Crystal & Symmetry & Theory & Result \\
\hline
HgCdTe₂ & #115 & SevenNet-l3i5 (machine-learned potential) & volume of the conventional unit cell 146.8 Å³; number of formula units Z 1 \\
Co₃O₄ & #227 & r2SCAN+U & volume of the conventional unit cell (56 atoms) 528.6 Å³ \\
MoPt₄ & #87 & DFT (PBEsol) & volume of the conventional unit cell (Z = 2) 149.4 Å³ \\
ordered AgCl₀.₅I₀.₅ & #166 & RPBE & volume of the conventional unit cell (hexagonal axes, 12 atoms) 332.1 Å³ \\